Ba₇CuFe₆F₃₄ in C2/m by r²SCAN+U → field gradient Vzz (Cu) 22.8 ×10²¹ V/m², field gradient's asymmetry (Cu) 0.03, quadrupole coupling size (Cu) 121 MHz, highest NQR line (Cu) 60.6 MHz
BaLa₂S₄ in Pnma by r²SCAN+rVV10 → field gradient Vzz (Ba) 4.03 ×10²¹ V/m², field gradient's asymmetry (Ba) 0.81, quadrupole coupling size (Ba) 23.0 MHz, highest NQR line (Ba) 12.7 MHz
Y4Pd2Ga5 in P2/m by DFT (r2SCAN) → field gradient Vzz (Pd) 14.8 ×10²¹ V/m², field gradient's asymmetry (Pd) 0.18, quadrupole coupling size (Pd) 236 MHz, highest NQR line (Pd) 70.3 MHz
LiGd(CO3)2 in C2/c by DFT (r2SCAN) → field gradient Vzz (Li) -0.139 ×10²¹ V/m², field gradient's asymmetry (Li) 0.34, quadrupole coupling size (Li) 0.135 MHz, highest NQR line (Li) 0.069 MHz, field gradient Vzz (Gd) 7.65 ×10²¹ V/m², field gradient's asymmetry (Gd) 0.90
Ca₁₁AlBi₉ in Iba2 by r²SCAN+rVV10 → field gradient Vzz (Al) 1.20 ×10²¹ V/m², field gradient's asymmetry (Al) 0.98, quadrupole coupling size (Al) 4.27 MHz, highest NQR line (Al) 1.13 MHz
V₂MoS₆ in C2/m by r²SCAN+rVV10 → field gradient Vzz (V) -4.71 ×10²¹ V/m², field gradient's asymmetry (V) 0.17, quadrupole coupling size (V) 5.93 MHz, highest NQR line (V) 1.27 MHz, field gradient Vzz (Mo) -10.2 ×10²¹ V/m², field gradient's asymmetry (Mo) 0.34
PbLuCuSe3 in Cmcm by DFT (r2SCAN) → field gradient Vzz (Pb) -8.40 ×10²¹ V/m², field gradient's asymmetry (Pb) 0.66, field gradient Vzz (Lu) 2.63 ×10²¹ V/m², field gradient's asymmetry (Lu) 0.53, quadrupole coupling size (Lu) 222 MHz, highest NQR line (Lu) 46.2 MHz
TeBr4 in C2/c by r²SCAN+rVV10 → field gradient Vzz (Te) -11.1 ×10²¹ V/m², field gradient's asymmetry (Te) 0.29
Sc₂FeCu in P4/mmm by DFT (r2SCAN) → field gradient Vzz (Cu) -2.20 ×10²¹ V/m², field gradient's asymmetry (Cu) 0.00, quadrupole coupling size (Cu) 11.7 MHz, highest NQR line (Cu) 5.86 MHz
AgInTiS₃ in Cmcm by DFT (r2SCAN) → field gradient Vzz (Ag) -7.95 ×10²¹ V/m², field gradient's asymmetry (Ag) 0.89, field gradient Vzz (In) -14.3 ×10²¹ V/m², field gradient's asymmetry (In) 0.64, quadrupole coupling size (In) 266 MHz, highest NQR line (In) 42.9 MHz
K₂SrFeO₄ in I-4 by r²SCAN+U → field gradient Vzz (O) -6.75 ×10²¹ V/m², field gradient's asymmetry (O) 0.95, quadrupole coupling size (O) 4.18 MHz, highest NQR line (O) 1.11 MHz
Er₂Ni₂In in P4/mbm by DFT (r2SCAN) → field gradient Vzz (Ni) 6.79 ×10²¹ V/m², field gradient's asymmetry (Ni) 0.13, quadrupole coupling size (Ni) 26.6 MHz, highest NQR line (Ni) 13.3 MHz, field gradient Vzz (In) 9.86 ×10²¹ V/m², field gradient's asymmetry (In) 0.00
C₂₈H₂₈N₂O₈ in P-1 by r²SCAN+rVV10 → field gradient Vzz (N) -10.3 ×10²¹ V/m², field gradient's asymmetry (N) 0.33, quadrupole coupling size (N) 5.10 MHz, highest NQR line (N) 4.24 MHz
NiCu₂Au in I-4m2 by DFT (r2SCAN) → field gradient Vzz (Ni) -0.98 ×10²¹ V/m², field gradient's asymmetry (Ni) 0.00, quadrupole coupling size (Ni) 3.86 MHz, highest NQR line (Ni) 1.93 MHz
La3Cu2In3 in P-62m by DFT (r2SCAN) → field gradient Vzz (La) 2.42 ×10²¹ V/m², field gradient's asymmetry (La) 0.77, quadrupole coupling size (La) 12.1 MHz, highest NQR line (La) 2.42 MHz, field gradient Vzz (Cu) 4.45 ×10²¹ V/m², field gradient's asymmetry (Cu) 0.00
PbPa₂O₆ in P-3m1 by DFT (r2SCAN) → field gradient Vzz (Pb) 9.37 ×10²¹ V/m², field gradient's asymmetry (Pb) 0.00, field gradient Vzz (Pa) -10.5 ×10²¹ V/m², field gradient's asymmetry (Pa) 0.00